Simulation summary

1. Pd₁₅Cu₄Cd intermetallic (P4/mmm, tetragonal): DFT-r2SCAN conventional cell volume (Z = 1) 289.6 Å³
2. TaTe4 (P4/mcc): DFT-PBEsol cell volume 287.7 Å³, number of atoms in the cell 10, volume per atom 28.77 Å³